Calculated properties

At the HSE06 hybrid DFT level, Na3AgPu2Se6 (space group C2/m) shows a calculated band gap of 0.8 eV.
At the HSE06 hybrid DFT level, C8H5CuN7O2 (space group P-1, triclinic) shows a calculated band gap of 3.3 eV.